Calculated properties

Task: estimate the PBEsol result for LiBaAlSb2 (I-4m2).
Answer: shear modulus (Hill average) 21.63 GPa, Young's modulus (Hill average) 55.15 GPa, elastic constant C11 86.32 GPa, elastic constant C12 13.35 GPa, elastic constant C13 25.79 GPa and elastic constant C33 65.14 GPa

Q: What does r2SCAN+D3(BJ) give for Hf2ZrS5Se (Cm) (remark: doubtful)?
A: The mean electron mass is 0.64 m_e.

Task: estimate the r2SCAN+SOC result for electrons in RbLiS (P4/nmm).
Answer: highest power factor over relaxation time (with a coefficient of at least 100 microvolt per K, 600 K) 6.7 ×10¹⁰ W/(m K² s) and highest power factor over relaxation time (with a coefficient of at least 100 microvolt per K, 900 K) 13 ×10¹⁰ W/(m K² s)

Task: estimate the r2SCAN with HSE06 band edges result for Sc_i in ScNbO4 (Pnc2) (remark: further charges may be stable).
Answer: unpaired electrons (charge +3) 0.00, unpaired electrons (charge +2) 1 and unpaired electrons (charge 0) 1